Computed values

ZnSr2SbP (space group No. 11), at 600 K; r²SCAN+rVV10; phonon thermal conductivity in the a direction inside one 100 nm grain: 0.61 W m-1 K-1; intragranular κ_lat along the b axis (grain size 100 nm): 1.5 W m-1 K-1; κL along c in a single 100 nm grain: 0.58 W m-1 K-1